Computed values

Formula & Space group & Functional & Result \\
\hline
TiNi5 & C2/m & HSE06 & volume of the conventional unit cell 132.8 Å³; number of formula units Z 2 \\
cesium niobium oxide (CsNb$_{2}$O$_{4}$) & No. 59 & r²SCAN & volume of the conventional unit cell (28 atoms) 452.2 Å³; volume per atom 16.15 Å³ \\
Rb$_{2}$K$_{2}$ZnBi$_{2}$ intermetallic & No. 166 & r²SCAN & volume of the conventional unit cell (hexagonal axes, Z = 3) 979.8 Å³ \\
lithium palladium arsenide (LiPd$_{2}$As) & No. 225 & r²SCAN & volume of the conventional unit cell (Z = 4) 225.8 Å³; volume per atom 14.11 Å³ \\